Computed values

According to DFT (PBEsol), cubic AuMnSi (space group F-43m) has a unit cell volume of 206.9 Å³, a number of formula units Z of 4 and a volume per atom of 17.24 Å³.